- CdF2 (#136): PET-OMat-S (machine-learned potential) unit cell volume (6 atoms) 96.90 Å³
- Ca2CdZnS4 (#25): PET-MAD-S 1.6+D3(BJ) (machine-learned potential) unit cell volume 208.0 Å³, number of formula units Z 1
- LaAuCo2 (#160): GGA-PBEsol unit cell volume (hexagonal axes) 225.0 Å³, number of atoms in the cell 12
- Cr3S8 (#148): r²SCAN unit cell volume (hexagonal axes, Z = 3) 577.8 Å³, volume per atom 17.51 Å³
- TaZnGa (#38): r²SCAN unit cell volume 355.7 Å³, number of atoms in the cell 24
- Ca3ZnGe5O14 (#150): r²SCAN unit cell volume 282.0 Å³, number of atoms in the cell 23
- Pb4CdSe5 (#166): HSE unit cell volume (hexagonal axes) 838.3 Å³, number of atoms in the cell 30
- cubic vacancy-ordered double perovskite Rb2SnI6: r²SCAN unit cell volume (36 atoms) 1602 Å³
- ordered ScGa0.5Al0.5O3 (#187): r2SCAN+rVV10 unit cell volume (10 atoms) 106.1 Å³
- BaPt2O5 (P-3m1): r²SCAN unit cell volume (64 atoms) 905.6 Å³
- Ba2ZnNSb (#11): MACE-MPA-0 (machine-learned potential) unit cell volume (Z = 2) 288.8 Å³, volume per atom 28.88 Å³
- CsTmCdTe3 (#63): PBE0 unit cell volume 909.6 Å³, number of atoms in the cell 24
- Ru2NiAl2 (I4mm): GGA-PBEsol unit cell volume (Z = 2) 127.0 Å³, volume per atom 12.70 Å³
- orthorhombic CrB: r²SCAN unit cell volume 66.08 Å³, number of formula units Z 4
- Zr2Pd2LiAg (#38): r2SCAN+D3(BJ)-ATM unit cell volume (12 atoms) 209.4 Å³
- Ra2LaTaO6 (#87): r2SCANh unit cell volume (Z = 2) 333.2 Å³, volume per atom 16.66 Å³
- L21 TiCo2Al: EAM (force field) unit cell volume (16 atoms) 221.0 Å³
- Ca3Ni2GeSi3O15 (#2): r²SCAN unit cell volume (48 atoms) 513.6 Å³
- RbTeO3 (#225): HSE unit cell volume 557.2 Å³, number of atoms in the cell 40
- Cr3SiP (#113): PET-OMat-S (machine-learned potential) unit cell volume (10 atoms) 137.3 Å³, volume per atom 13.73 Å³
- Mn2HfV2O6 (#62): r2SCAN+U unit cell volume (Z = 4) 499.8 Å³, volume per atom 11.36 Å³
- ordered Ga0.5In0.5As (#26): PET-OMat-S (machine-learned potential) unit cell volume (8 atoms) 213.1 Å³, volume per atom 26.63 Å³
- Cs4Ge3Br12 (#166): r2SCAN+rVV10 unit cell volume (hexagonal axes, Z = 3) 1923 Å³
- InSiO3 (P-31m): r²SCAN unit cell volume 135.4 Å³, number of formula units Z 2